Computed values

We ran DFT (r2SCAN) on Sm₃CuSiS₇ [P6₃, hexagonal] (at 600 K) and found that its frequency below which heat is carried in 100 nm grains (50%) is 44 cm-1 and its frequency below which heat is carried in 100 nm grains (90%) is 116 cm-1. When SrLaCrO₄ [I4mm, tetragonal] (at 600 K) is calculated with r2SCAN+U, the frequency below which heat is carried in 100 nm grains (50%) is 96 cm-1 and the frequency below which heat is carried in 100 nm grains (90%) is 398 cm-1.